Simulation summary

Formula; Symmetry; Case; Functional; Result
scandium iridium germanide (Sc4Ir7Ge6); No. 229; (100) surface, a half-occupied layer of Sc4Ir2 termination above Ge; r2SCAN; azimuthally averaged tensile surface stress 1.4 N/m
(112)-oriented BNO3PtSr4 surface; No. 129; -; r²SCAN+rVV10; E_surf 0.84 J/m2
barium hexaselenodiphosphate(IV); No. 14; barium vacancy defect, optimal growth conditions for forming the defect; r²SCAN+rVV10 with HSE06 band edges; E_f(q = -2, EF = E_VBM) 3.44 eV
barium silver hafnium sulfide (Ba2Ag2HfS5); No. 12; -; DD-RSH-CAM+SOC; theoretical E_gap 1.59 eV